Q: What does r²SCAN give for Al4 H3 Li1 O8 in Pm?
A: The hydrostatic piezoelectric strain constant is 3.1 pC/N, the highest piezoelectric charge constant in shear is 5.9 pC/N and the largest squared coupling factor of the thickness-shear mode is 4.5 %.

Task: estimate the r²SCAN result for Al1 Ca2 Ga1 O5 in Ima2.
Answer: hydrostatic piezoelectric strain constant 1.7 pC/N, lowest eigenvalue of the piezoelectric strain tensor d_3jk (field along polar axis 3) -2.9 pC/N, highest piezoelectric charge constant in shear 6.4 pC/N and largest squared coupling factor of the thickness-shear mode 2.2 %

Q: What does r²SCAN give for wurtzite AlN in P63mc?
A: The hydrostatic piezoelectric strain constant is 0.9 pC/N, the lowest eigenvalue of the piezoelectric strain tensor d_3jk (field along polar axis 3) is -2.1 pC/N, the highest piezoelectric charge constant in shear is 6.0 pC/N and the largest squared coupling factor of the thickness-shear mode is 6.2 %.